First-principles data

Calculations on Fe₂MoSi in Fm-3m, No. 225 with r2SCAN meta-GGA yield a crystallographic density Dx of 7.98 g cm⁻³, an E_coh per atom of 4.97 eV per atom and a density of states at the Fermi level of 0.70 per eV per atom. Calculations on Mg₃SnO in Pm-3m, No. 221 with r2SCAN+rVV10 yield a crystallographic density Dx of 4.24 g cm⁻³, a ΔE vs. competing phases of 194 meV/atom, an E_coh per atom of 3.53 eV per atom and a density of states at the Fermi level of 0.08 per eV per atom. Calculations on GaRuO₃ in P2/c, No. 13 with r2SCAN meta-GGA yield a crystallographic density Dx of 7.23 g cm⁻³ and an E_coh per atom of 5.03 eV per atom. Calculations on amorphous Co79Hf14W7 with r2SCAN meta-GGA (remark: a learned potential made the glass) yield a dens. of 11.141 g cm⁻³, an average number of nearest neighbors per atom of 12.52, an average nearest-neighbor bond length of 2.621 Å and a formation energy per atom of 0.032 eV per atom. With r2SCAN meta-GGA, we obtain for HfNiGa in I4mm a crystallographic density Dx of 11.21 g cm⁻³, an avg. NN distance rNN of 2.579 Å, a length of lattice vector a of 3.027 Å, a length of lattice vector c of 9.928 Å and an average of the 14 shortest interatomic distances from the Hf site of 2.925 Å. Calculations on V₈Mn₂Fe in C2/m, No. 12 with r2SCAN meta-GGA yield a crystallographic density Dx of 6.94 g cm⁻³. Calculations on MgTi2Te4 in Fd-3m with r2SCAN+rVV10 yield a crystallographic density Dx of 5.13 g cm⁻³, a ΔE vs. competing phases of 73 meV/atom, an E_coh per atom of 3.94 eV per atom and a density of states at the Fermi level of 0.35 per eV per atom. Calculations on amorphous Si50B30P20 oxide with r2SCAN+rVV10 (remark: a learned potential made the glass) yield a mass density ρm of 2.26 g cm⁻³. Calculations on Bi₂IrTe₅ in P-1, No. 2 with r2SCAN+rVV10 yield a crystallographic density Dx of 7.94 g cm⁻³, a ΔE vs. competing phases of 66 meV/atom and an E_coh per atom of 3.38 eV per atom. Calculations on CaAuSb in P6₃mc, No. 186 with r2SCAN+rVV10 yield a crystallographic density Dx of 8.15 g cm⁻³, a ΔE vs. competing phases of -112 meV/atom, an E_coh per atom of 3.85 eV per atom and a density of states at the Fermi level of 0.02 per eV per atom. Calculations on SnPb₃SSe₂Te in Pmm2, No. 25 with r2SCAN meta-GGA yield a crystallographic density Dx of 7.344 g cm⁻³, an avg. NN distance rNN of 2.970 Å, a length of lattice vector a of 4.355 Å, a b-axis length of 6.210 Å, a length of lattice vector c of 8.845 Å and an average distance from Pb to its 6 nearest neighbors of 3.120 Å. Calculations on TiIr₂Al₅ in I4/mmm, No. 139 with r2SCAN meta-GGA yield a crystallographic density Dx of 7.907 g cm⁻³, an avg. NN distance rNN of 2.584 Å, a length of lattice vector a of 4.026 Å, a length of lattice vector c of 14.70 Å and an average of the 12 shortest interatomic distances from the Ir site of 2.676 Å. Calculations on HfW24O50 in P1 with r2SCAN+U yield a crystallographic density Dx of 10.79 g cm⁻³. Calculations on Sr₂Mn(PO₄)(P₂O₇) in P2₁/c, No. 14 with r2SCAN+U yield a crystallographic density Dx of 3.85 g cm⁻³ and a ΔE vs. competing phases of -7 meV/atom. Calculations on amorphous GeTeSe (atomic ratio Ge:Te:Se = 35:17:48) with r2SCAN+rVV10 (remark: a learned potential made the glass) yield a mass density ρm of 4.60 g cm⁻³. Calculations on NaPaN₂ in I4₁/amd, No. 141 with r2SCAN meta-GGA yield a crystallographic density Dx of 7.88 g cm⁻³ and an E_coh per atom of 5.66 eV per atom. Calculations on Ta₂InC in R3m, No. 160 with r2SCAN meta-GGA yield a crystallographic density Dx of 13.13 g cm⁻³, an avg. NN distance rNN of 2.390 Å, a length of lattice vector a of 3.128 Å, a length of lattice vector c of 21.88 Å and an average of the 3 shortest interatomic distances from the Ta site of 2.184 Å. Calculations on CuSc₃P₂Te₂ in P-4m2, No. 115 with r2SCAN meta-GGA yield a crystallographic density Dx of 4.086 g cm⁻³, an avg. NN distance rNN of 2.582 Å, a length of lattice vector a of 4.697 Å, a length of lattice vector c of 9.497 Å and an average of the 4 shortest interatomic distances from the Sc site of 2.631 Å. Calculations on Na₂YBiSe₄ in P2/m, No. 10 with HSE06 hybrid DFT yield a crystallographic density Dx of 5.200 g cm⁻³, an avg. NN distance rNN of 2.928 Å, a length of lattice vector a of 7.239 Å, a b-axis length of 4.158 Å, a length of lattice vector c of 7.400 Å and a lattice parameter β (conventional cell) of 108.9 degrees. With r2SCAN+rVV10, we obtain for BiSeI in Pnma, No. 62 a crystallographic density Dx of 6.95 g cm⁻³, a ΔE vs. competing phases of -20 meV/atom and an E_coh per atom of 2.73 eV per atom. Experimentally, it has a density of 7.16 g/cm³ (298 K, X-ray). Calculations on KTlBa₂Br₆ in R3, No. 146 with HSE06 hybrid DFT yield a crystallographic density Dx of 3.797 g cm⁻³, an avg. NN distance rNN of 3.232 Å, a length of lattice vector a of 8.341 Å, a length of lattice vector c of 21.73 Å and an average of the 6 shortest interatomic distances from the Ba site of 3.227 Å. Calculations on RbAuSeO2 in C2/c with r2SCAN meta-GGA yield a crystallographic density Dx of 5.696 g cm⁻³, an avg. NN distance rNN of 2.050 Å, a length of lattice vector a of 5.814 Å, a length of lattice vector c of 6.490 Å and a lattice parameter β (conventional cell) of 99.03 degrees. Calculations on Mn₃O₅(OH) in Pnma, No. 62 with r2SCAN meta-GGA yield a crystallographic density Dx of 4.64 g cm⁻³, a ΔE vs. competing phases of 9 meV/atom and an E_coh per atom of 4.79 eV per atom. With r2SCAN+U, we obtain for ordered Hf₀.₂₅Ti₀.₇₅O₂ in P-4m2, No. 115 a crystallographic density Dx of 5.15 g cm⁻³ and a ΔE vs. competing phases of 26 meV/atom. With vdW-DF3-opt2, we obtain for AgCuSb₂Te₂S₂ in Cmc2₁, No. 36 a crystallographic density Dx of 6.18 g cm⁻³, a ΔE vs. competing phases of 70 meV/atom and a density of states at the Fermi level of 0.15 per eV per atom. With r2SCAN meta-GGA, we obtain for Be7B2C3 in R3m a crystallographic density Dx of 2.48 g cm⁻³, a ΔE vs. competing phases of 68 meV/atom and an E_coh per atom of 5.33 eV per atom. Calculations on ZnRu₂O₅ in Pmn2₁, No. 31 with r2SCAN meta-GGA yield a crystallographic density Dx of 6.70 g cm⁻³, a ΔE vs. competing phases of 16 meV/atom, an E_coh per atom of 4.82 eV per atom and a density of states at the Fermi level of 0.29 per eV per atom. Calculations on La₂CoSn₄ in Amm2, No. 38 with r2SCAN meta-GGA yield a crystallographic density Dx of 7.25 g cm⁻³. With r2SCAN+rVV10, we obtain for CrSnSe₃ in R-3, No. 148 a crystallographic density Dx of 5.66 g cm⁻³, a ΔE vs. competing phases of 109 meV/atom and an E_coh per atom of 3.58 eV per atom. Calculations on TiTaO₄ in I4₁md, No. 109 with r2SCAN+U yield a crystallographic density Dx of 7.09 g cm⁻³ and a ΔE vs. competing phases of -46 meV/atom. With r2SCAN+rVV10, we obtain for amorphous Ta–Ti–O (15.4 at.% Ta, 15.4 at.% Ti and 69.2 at.% O) (remark: a learned potential made the glass) a mass density ρm of 6.18 g cm⁻³. Calculations on hemimorphite (Zn₄Si₂O₇(OH)₂·H₂O) with r2SCAN meta-GGA yield a crystallographic density Dx of 3.48 g cm⁻³, a ΔE vs. competing phases of 14 meV/atom and an E_coh per atom of 4.53 eV per atom. As measured, it has a density of 3.5 g/cm³ (hemimorphite).